{"formula": "gallium nitride", "case": "F(N)–F(N) complex", "xc": "r2SCAN", "binding energy (positive if they attract) (F_N(+2) + F_N(+2) → F_N–F_N(+4)) [eV]": -1.73, "binding energy (positive if they attract) (F_N(0) + F_N(+2) → F_N–F_N(+2)) [eV]": 1.00, "binding energy (positive if they attract) (F_N(0) + F_N(0) → F_N–F_N(0)) [eV]": 1.24}
{"formula": "ZnCoF6", "sg": "R-3, #148", "xc": "r²SCAN+U and HSE06", "highest polar longitudinal frequency [cm-1]": 702}
{"formula": "Ag4TeO5", "sg": "I4/m, #87", "xc": "r²SCANh", "net moment [μB/atom]": 0.0}
{"formula": "Mg3HfCu8", "sg": "P3m1, #156", "xc": "r2SCAN", "net moment [μB/atom]": 0.0}
{"formula": "ordered Ba0.5Sr0.5Ga2O4", "sg": "P-31m, #162", "xc": "MACE-MPA-0 (machine-learned potential)", "remark": "without LO-TO splitting", "top optical phonon [cm-1]": 784}
{"formula": "rhombohedral AlF3(11-20) grown on tetragonal AgTaF6(102), coincidence cell 3", "xc": "r²SCAN+rVV10", "work of separation [J/m²]": 0.821, "shortest distance across [Å]": 1.77, "interface dipole [eV]": 0.747}
{"formula": "Lu2O", "sg": "P-3m1, #164", "xc": "BLYP", "energy of formation [eV/atom]": -1.9}
{"formula": "TaW7", "sg": "P4/mmm, #123", "xc": "r2SCAN", "plasma energy [eV]": 6.3, "root mean square Fermi speed [×10⁶ m/s]": 0.89, "states of both spins at Fermi level [per eV per atom]": 0.31, "electron phonon coupling lambda": 0.18, "transport electron phonon coupling": 0.19, "phonon energy below which half of the transport coupling lies [meV]": 21}